Computed values

When SrPdRhO6 in P312 is calculated with r2SCAN meta-GGA (remark: without LO-TO splitting), the top zone-centre optical mode is 656 cm-1.
When HfVPd6 in P4/mmm is calculated with r2SCAN meta-GGA, the magnetic polarization J is 0.16 T and the spin polarization at the Fermi level is 59 %.
When a N substitutional on S (N_S) in Cu2CdSiSe2S2 in C2 is calculated with r2SCAN with HSE06 band edges (remark: further charges may be stable), the zero-phonon line for electron capture in charge state 0 is 1.29 eV, the Franck–Condon shift for electron capture at charge 0 is 0.16 eV, the average phonon energy for electron capture in charge state 0 is 41 meV, the classical CC-diagram barrier to nonradiative electron trapping by a defect of charge 0 is 1.96 eV, the emission peak energy for radiative electron capture in charge state 0 is 1.13 eV and the photoluminescence linewidth at 300 K for recombination of a conduction-band electron with the defect in charge state 0 is 0.24 eV.
When V2Ga in I4/mmm is calculated with r2SCAN meta-GGA, the d ln M/d ln V is 8.34 and the hydrostatic bulk modulus is 112 GPa.
When the 193Ir Mössbauer spectrum of ZrRhIrSn in I-4m2 is calculated with r2SCAN meta-GGA, the Ir isomer shift relative to Ir metal is -0.24 mm/s.
When SrCaPdAu in F-43m is calculated with r2SCAN meta-GGA, the average net Bader charge per Sr atom is 1.32 e, the average net Bader charge per Ca atom is 1.37 e, the average net Bader charge per Pd atom is -1.33 e and the average net Bader charge per Au atom is -1.36 e.
We ran r2SCAN meta-GGA on Sr5In5Si in P-6m2 and found that its reflectance at 450 nm is 54 %, its reflectance at 550 nm is 58 %, its reflectance at 633 nm is 58 % and its reflectance at 650 nm is 57 %.
We ran HSE06 hybrid DFT on the (111) surface plane of RuIn3 in P42/mnm (terminated by 2 In, with Ru beneath, from the bulk band edges) and found that its surface electron affinity is 3.7 eV.
We ran r2SCAN+rVV10 on amorphous Bi68Si32 oxide (remark: a learned potential made the glass) and found that its density ρ is 6.955 g cm⁻³, its Young's modulus E is 50.408 GPa, its average cation coordination number is 4.836, its average bond length is 2.121 Å and its formation energy E_f is -1.925 eV/atom.
When Nb3V3Ir2 in R32 is calculated with r2SCAN meta-GGA, the abs. cross section per particle volume (small sphere in water, 400–700 nm) is 10 μm²/μm³ and the abs. cross section per particle volume (small sphere in water, 700–1350 nm) is 2.8 μm²/μm³.
When GdAuO3 in Pbcm is calculated with r2SCAN shifted to the HSE06 gap, the refractive index in the long-wavelength limit is 2.27, the electronic dielectric constant is 5.18, the index of refraction at 589 nm is 2.36, the birefringence in the long-wavelength limit is 0.297, the birefringence at 589 nm is 0.345 and the Abbe number is 20.
We ran r2SCAN meta-GGA on NiPt2 in Immm and found that its absolute local spin moment on Ni including SOC is 0.95 μB, its absolute local spin moment on Pt including SOC is 0.37 μB and its total spin magnetic moment with spin-orbit coupling is 1.60 μB per formula unit.